DFT results

formula; symmetry; functional; result
Cs2TlSbBr6; No. 14; r²SCAN shifted to the HSE06 gap with spin–orbit coupling; "refractive index at 589 nm (along a) 2.28; refractive index at 589 nm (along b) 2.39; refractive index at 589 nm (perpendicular to the ab plane) 2.61"
Rb2ReI4Br2; C2/m; r²SCAN+rVV10 shifted to the HSE06 gap; "refractive index at 589 nm (at 37° from c) 2.24; refractive index at 589 nm (at 3° from b) 2.44; refractive index at 589 nm (at 11° from a) 2.46"